{"formula": "tetragonal Nb2WGa2", "sg": "P4/mbm, no. 127", "xc": "r2SCAN", "zz component of the Ga electric-field-gradient tensor in its principal axis system [×10²¹ V/m²]": -2.73, "EFG asymmetry (Ga)": 0.09, "modulus of the gallium nuclear quadrupole coupling e²Qq/h [MHz]": 11.3, "highest-frequency Ga NQR line [MHz]": 5.65}
{"formula": "LuNbO4(010) covered by PbF2(111)", "xc": "r2SCAN+rVV10 with HSE06 band edges", "barrier height for holes going from PbF2 to LuNbO4 [eV]": 0.122, "barrier height for electrons going from LuNbO4 to PbF2 [eV]": 0.347}
{"formula": "tetragonal MgMnFe2N", "sg": "P4/mmm, no. 123", "xc": "MACE-MPA-0 (machine-learned potential)", "formation enthalpy [eV atom⁻¹]": -0.2}
{"formula": "tetragonal Sc2ZrInB", "sg": "P4/mmm, no. 123", "xc": "r2SCAN", "C_abs/V of a small sphere in water (400–700 nm) [μm²/μm³]": 12, "C_abs/V of a small sphere in water (700–1350 nm) [μm²/μm³]": 5.3}